BiTa7O19 in P-6c2, O vacancy, site 4h at 1/3 2/3 0.17 | r2SCAN with HSE06 band edges (remark: further charges may be stable) | zero phonon line (hole capture at charge +1): 3.13 eV | relaxation energy (hole capture at charge +1): 1.06 eV | mean phonon energy (hole capture at charge +1): 67 meV | lower bound on the Huang Rhys factor (hole capture at charge +1): 15.9 | classical barrier to nonradiative capture (hole capture at charge +1): 1.00 eV | emission peak if radiative (hole capture at charge +1): 2.07 eV
tetragonal Ce<sub>2</sub>Se<sub>2</sub>BrCl in #115, 1/1 superlattice | DFT-r2SCAN | energy of formation: -2.2 eV per atom
Y5Sn3 in I4/mcm | DFT-r2SCAN | states at Fermi level with spin-orbit coupling: 0.52 per eV per atom
AuAlSi2 in C2/m | DFT-r2SCAN | volume: 19 Å³ per atom
Mo<sub>3</sub>Si(100) grown on Pt<sub>2</sub>B(0001) | r2SCAN+rVV10 | work of separation: 4.50 J/m² | shortest distance across: 2.33 Å | contact potential: -1.24 eV
amorphous Zr–Al–Ti–O (26.2 at.% Zr, 4.1 at.% Al, 3.7 at.% Ti and 66 at.% O) | r2SCAN+rVV10 (remark: a learned potential made the glass) | density: 5.06 g/cm³
orthorhombic ZrNb<sub>2</sub>Ge in #63 | DFT-r2SCAN | elastic constant (C11): 203 GPa | elastic constant (C12): 80.6 GPa | elastic constant (C13): 166 GPa | elastic constant (C22): 304 GPa | elastic constant (C23): 99.2 GPa | elastic constant (C33): 219 GPa
hexagonal Cs<sub>3</sub>Al<sub>2</sub>F<sub>9</sub> in #194 | DFT-r2SCAN | energy of formation: -3.6 eV per atom